Ni5Cu4(001) slab [I4/mmm, #139], 5.2 Å thick film by PBEsol+DMFT → electronic specific-heat coefficient γ 159.66 mJ/(mol K²)
V5Se4 [I4/m], (110) surface, 6.5 Å film by PBEsol+DMFT → electronic specific-heat coefficient γ 65.475 mJ/(mol K²)
Hf2Nb2CN3 [Cmmm] by PBEsol+DMFT → electronic specific-heat coefficient γ 6.896 mJ/(mol K²)
W3Co [Pm-3n] by PBEsol+DMFT → electronic specific-heat coefficient γ 14.564 mJ/(mol K²)